Formula; Functional; Remark; Valence band lineup (GaS measured from PbO) [eV]
bilayer with PbO on top of GaS; r²SCAN+rVV10 with HSE06 band edges; this method failed a lab check: barrier for holes; -1.46